DFT results

[r2SCAN meta-GGA] NiIr₃Si₂ (#26): distance to the convex hull = 74 meV atom⁻¹, crystal binding energy relative to isolated atoms = 6.39 eV/atom, D(E_F) = 0.53 per eV per atom, bare linear specific-heat coefficient γ_b = 7.50 mJ/(mol K²), ρ_calc = 14.79 g/cm^3, DFT+SOC formation energy = -0.479 eV/atom
[r2SCAN meta-GGA] RuRh₂Pd (#166): distance to the convex hull = 28 meV atom⁻¹, crystal binding energy relative to isolated atoms = 5.30 eV/atom, D(E_F) = 0.94 per eV per atom, bare linear specific-heat coefficient γ_b = 8.88 mJ/(mol K²), ρ_calc = 12.3 g/cm^3
[r2SCAN+rVV10] PaUSb₄ (#99): distance to the convex hull = 0.0 meV atom⁻¹, crystal binding energy relative to isolated atoms = 4.59 eV/atom, D(E_F) = 0.69 per eV per atom, bare linear specific-heat coefficient γ_b = 9.78 mJ/(mol K²), ρ_calc = 9.68 g/cm^3, DFT+SOC formation energy = -0.602 eV/atom
[r2SCAN+rVV10] RbAg₂Br₆ (#12): distance to the convex hull = 120 meV atom⁻¹, crystal binding energy relative to isolated atoms = 2.35 eV/atom, D(E_F) = 0.30 per eV per atom, bare linear specific-heat coefficient γ_b = 6.30 mJ/(mol K²), ρ_calc = 4.26 g/cm^3